Computed values

MgCd2HgSTe3 in Pm
functional: PET-OMat-S (machine-learned potential)
lowest optical phonon at the zone centre (negative if imaginary): 15.74 cm⁻¹

orthorhombic Al₃Cu₂Ca₃ in Pnma, #62
functional: r2SCAN meta-GGA
plasma frequency: 2.63 eV
rms Fermi velocity: 3.24 ×10⁵ m/s
resistivity times mean free path: 25.5 ×10⁻¹⁶ Ω m²
lowest plasma frequency: 2.46 eV
highest plasma frequency: 2.73 eV
resistivity times mean free path along best axis: 24.3 ×10⁻¹⁶ Ω m²

triclinic CaFe₂P₄O₁₄ in P1̄, #2, for T = 600 K
functional: r²SCAN+U
median free path (heat carriers): 2.8 nm
median speed (heat carriers): 3.2 km/s
median lifetime (heat carriers): 0.91 ps

tetragonal Pd₂BaGeSe₄ in I4̄2m, #121
functional: r²SCAN+rVV10
remark: metallic, and in good metals electrons carry most of the heat
bulk over shear modulus: 2.89
longitudinal sound speed: 3.76 km/s
transverse sound speed: 1.83 km/s
mean sound speed: 2.05 km/s
Debye temperature: 212 K
minimum lattice thermal conductivity: 0.49 W/(m K)